Simulation summary

VAlRbF₆ (space group #74) by r2SCAN+U => electron DOS mass mde 0.55 m₀, electron effective density of states (Nc) at room temperature 1e+19 cm⁻³, gap to the next-higher conduction band in the same spin channel 1.29 eV, effective hole mass for density of states calculations 44 m₀, valence band effective density of states Nv at room temperature 7.3e+21 cm⁻³, energy separation to the next valence band of the same spin 0.03 eV
cadmium hydrazinium sulfate (space group #2) by r2SCAN+rVV10 => electron DOS mass mde 0.87 m₀, electron effective density of states (Nc) at room temperature 2e+19 cm⁻³, splitting between the lowest and second-lowest conduction bands 1.98 eV, hole mass 3.1 m₀, effective hole mass for density of states calculations 4.4 m₀, valence band effective density of states Nv at room temperature 2.4e+20 cm⁻³
C₁₄H₁₄S₂ (space group #4) by r2SCAN+rVV10 => electron DOS mass mde 13 m₀, electron effective density of states (Nc) at room temperature 1.2e+21 cm⁻³, splitting between the lowest and second-lowest conduction bands 0.00 eV, hole mass 44 m₀, effective hole mass for density of states calculations 25 m₀, valence band effective density of states Nv at room temperature 3.1e+21 cm⁻³
C14H13BClF2N3O (space group P-1) by r2SCAN+rVV10 => electron DOS mass mde 5.0 m₀, electron effective density of states (Nc) at room temperature 2.8e+20 cm⁻³, splitting between the lowest and second-lowest conduction bands 0.04 eV, hole mass 3.0 m₀, effective hole mass for density of states calculations 3.1 m₀, valence band effective density of states Nv at room temperature 1.4e+20 cm⁻³
Fr2AgGaCl6 (space group Fm-3m) by r2SCAN+rVV10 => electron DOS mass mde 0.29 m₀, electron effective density of states (Nc) at room temperature 4e+18 cm⁻³, splitting between the lowest and second-lowest conduction bands 4.32 eV, hole mass 0.93 m₀, effective hole mass for density of states calculations 5.6 m₀, valence band effective density of states Nv at room temperature 3.3e+20 cm⁻³
K2Sr2PuO6 (space group C2/m) by r2SCAN => electron DOS mass mde 7.7 m₀, electron effective density of states (Nc) at room temperature 5.4e+20 cm⁻³, gap to the next-higher conduction band in the same spin channel 0.00 eV, ΔE from CBM to opposite-spin CBM 0.64 eV, hole mass 19 m₀, effective hole mass for density of states calculations 11 m₀
Na5Tb4Si4O16F (space group I-4) by r2SCAN => electron DOS mass mde 0.51 m₀, electron effective density of states (Nc) at room temperature 9.1e+18 cm⁻³, splitting between the lowest and second-lowest conduction bands 1.03 eV, hole mass 9.5 m₀, effective hole mass for density of states calculations 12 m₀, valence band effective density of states Nv at room temperature 1e+21 cm⁻³
C₁₄H₁₂ClNO (space group #7) by r2SCAN+rVV10 => electron DOS mass mde 9.1 m₀, electron effective density of states (Nc) at room temperature 6.9e+20 cm⁻³, splitting between the lowest and second-lowest conduction bands 0.00 eV, hole mass 4.9 m₀, effective hole mass for density of states calculations 4.6 m₀, valence band effective density of states Nv at room temperature 2.4e+20 cm⁻³
ThLiCsBr₆ (space group #163) by r2SCAN+rVV10 => electron DOS mass mde 33 m₀, electron effective density of states (Nc) at room temperature 4.8e+21 cm⁻³, splitting between the lowest and second-lowest conduction bands 0.00 eV, hole mass 12 m₀, effective hole mass for density of states calculations 11 m₀, valence band effective density of states Nv at room temperature 9e+20 cm⁻³
RbLiCeBr6 (space group P-31c) by r2SCAN+rVV10 => electron DOS mass mde 37 m₀, electron effective density of states (Nc) at room temperature 5.5e+21 cm⁻³, splitting between the lowest and second-lowest conduction bands 0.00 eV, hole mass 17 m₀, effective hole mass for density of states calculations 22 m₀, valence band effective density of states Nv at room temperature 2.6e+21 cm⁻³
NO₂IrF₆ (space group #65) by r2SCAN+rVV10 => electron DOS mass mde 34 m₀, electron effective density of states (Nc) at room temperature 5e+21 cm⁻³, gap to the next-higher conduction band in the same spin channel 0.00 eV, effective hole mass for density of states calculations 28 m₀, valence band effective density of states Nv at room temperature 3.6e+21 cm⁻³, energy separation to the next valence band of the same spin 0.45 eV
GaAg₂BS₄ (space group #82) by r2SCAN => electron DOS mass mde 0.22 m₀, electron effective density of states (Nc) at room temperature 2.6e+18 cm⁻³, splitting between the lowest and second-lowest conduction bands 0.58 eV, hole mass 1.0 m₀, effective hole mass for density of states calculations 2.5 m₀, valence band effective density of states Nv at room temperature 1e+20 cm⁻³
CsKMgH4 (space group Cmcm) by r2SCAN => electron DOS mass mde 1.1 m₀, electron effective density of states (Nc) at room temperature 3e+19 cm⁻³, splitting between the lowest and second-lowest conduction bands 0.85 eV, hole mass 1.8 m₀, effective hole mass for density of states calculations 5.5 m₀, valence band effective density of states Nv at room temperature 3.2e+20 cm⁻³
Hg₂SiTe₄ (space group #121) by r2SCAN+rVV10 => electron DOS mass mde 0.16 m₀, electron effective density of states (Nc) at room temperature 1.6e+18 cm⁻³, splitting between the lowest and second-lowest conduction bands 0.77 eV, hole mass 0.54 m₀, effective hole mass for density of states calculations 0.88 m₀, valence band effective density of states Nv at room temperature 2.1e+19 cm⁻³
PaK₂Sb₂Se₆ (space group #12) by r2SCAN+rVV10 => electron DOS mass mde 1.6 m₀, electron effective density of states (Nc) at room temperature 5.1e+19 cm⁻³, gap to the next-higher conduction band in the same spin channel 0.03 eV, effective hole mass for density of states calculations 20 m₀, valence band effective density of states Nv at room temperature 2.2e+21 cm⁻³, energy separation to the next valence band of the same spin 1.08 eV
C₁₀H₂F₄O₂S (space group #2) by r2SCAN+rVV10 => electron DOS mass mde 1.6 m₀, electron effective density of states (Nc) at room temperature 4.8e+19 cm⁻³, splitting between the lowest and second-lowest conduction bands 0.48 eV, hole mass 7.1 m₀, effective hole mass for density of states calculations 7.5 m₀, valence band effective density of states Nv at room temperature 5.2e+20 cm⁻³
CrPbTl₂Cl₆ (space group #2) by r2SCAN+U+rVV10 => electron DOS mass mde 5.5 m₀, electron effective density of states (Nc) at room temperature 3.3e+20 cm⁻³, gap to the next-higher conduction band in the same spin channel 0.87 eV, hole mass 4.1 m₀, effective hole mass for density of states calculations 3.9 m₀, valence band effective density of states Nv at room temperature 1.9e+20 cm⁻³
CaAuScTe3 (space group P21/m) by r2SCAN+rVV10 => electron DOS mass mde 0.62 m₀, electron effective density of states (Nc) at room temperature 1.2e+19 cm⁻³, splitting between the lowest and second-lowest conduction bands 0.22 eV, hole mass 0.24 m₀, effective hole mass for density of states calculations 0.45 m₀, valence band effective density of states Nv at room temperature 7.6e+18 cm⁻³
AsClF₂ (space group #40) by r2SCAN+rVV10 => electron DOS mass mde 0.95 m₀, electron effective density of states (Nc) at room temperature 2.3e+19 cm⁻³, splitting between the lowest and second-lowest conduction bands 0.28 eV, hole mass 3.3 m₀, effective hole mass for density of states calculations 5.5 m₀, valence band effective density of states Nv at room temperature 3.2e+20 cm⁻³
MnS₂O₄As₂F₁₂ (space group #43) by r2SCAN+U => electron DOS mass mde 20 m₀, electron effective density of states (Nc) at room temperature 2.2e+21 cm⁻³, gap to the next-higher conduction band in the same spin channel 0.00 eV, effective hole mass for density of states calculations 19 m₀, valence band effective density of states Nv at room temperature 2.1e+21 cm⁻³, energy separation to the next valence band of the same spin 0.28 eV
Fe₂MnTlBr₈ (space group #8) by r2SCAN+U+rVV10 => electron DOS mass mde 8.2 m₀, electron effective density of states (Nc) at room temperature 5.9e+20 cm⁻³, gap to the next-higher conduction band in the same spin channel 0.09 eV, ΔE from CBM to opposite-spin CBM 2.44 eV, hole mass 7.2 m₀, effective hole mass for density of states calculations 5.0 m₀
AcPuN3 (space group C2/m) by r2SCAN => electron DOS mass mde 4.7 m₀, electron effective density of states (Nc) at room temperature 2.5e+20 cm⁻³, gap to the next-higher conduction band in the same spin channel 0.05 eV, hole mass 2.9 m₀, effective hole mass for density of states calculations 5.8 m₀, valence band effective density of states Nv at room temperature 3.5e+20 cm⁻³
VInBr₃ (space group #62) by r2SCAN+U+rVV10 => electron DOS mass mde 1.4 m₀, electron effective density of states (Nc) at room temperature 4e+19 cm⁻³, gap to the next-higher conduction band in the same spin channel 0.00 eV, hole mass 1.8 m₀, effective hole mass for density of states calculations 1.8 m₀, valence band effective density of states Nv at room temperature 6.1e+19 cm⁻³
Sr2RhF8 (space group C2/m) by r2SCAN => electron DOS mass mde 19 m₀, electron effective density of states (Nc) at room temperature 2e+21 cm⁻³, gap to the next-higher conduction band in the same spin channel 1.88 eV, effective hole mass for density of states calculations 26 m₀, valence band effective density of states Nv at room temperature 3.3e+21 cm⁻³, energy separation to the next valence band of the same spin 0.33 eV